{"compound": "BaMgPdAl", "space_group": "R3m", "method": "r²SCAN", "visible light transmission (VLT) through a 10 nm film [%]": 61, "width of the energy range where the principal components of Re ε differ in sign [eV]": 0.00, "mean interband ε″ (800–2500 nm)": 24}